C14H7F4NO (P-1) / r2SCAN+rVV10 / volume 9.7 Å³ per atom
Ru4MoHf5 (P4/mmm) / DFT-HSE06 / volume 17.1 Å³ per atom
TlBiF6 (R-3) / DFT-r2SCAN (remark: doubtful: it relaxed to a cell whose proportions differ from the given one's by over 8%) / volume 17.4 Å³ per atom
Np2CaCs3O9 (P-3m1) / DFT-r2SCAN / volume 17.0 Å³ per atom
Tl4Ra3O9 (R32) / DFT-r2SCAN / volume 17.4 Å³ per atom
Bi5SbWO12 (P1), +3% (010) biaxial strain / CHGNet 0.3.0 (machine-learned potential) / volume 16.4 Å³ per atom
Ga2RuTi6 (P-62m) / MACE-MPA-0 (machine-learned potential) / volume 16.2 Å³ per atom
Cd3Hg2Se4Te (Imm2) / Stillinger-Weber (force field) / volume 29.0 Å³ per atom
Pb2Ge3 (C2/m) / DFT-r2SCAN / volume 29.8 Å³ per atom
PtNiTi4 (P4/nmm), 2/2 superlattice / DFT-r2SCAN / volume 15.2 Å³ per atom
Mn3HgSe2Te2 (P3m1) / PET-OMat-S (machine-learned potential) (remark: not the ground state) / volume 30.0 Å³ per atom
InPt6Co (P4/mmm) / DFT-r2SCAN (remark: not the ground state) / volume 15.4 Å³ per atom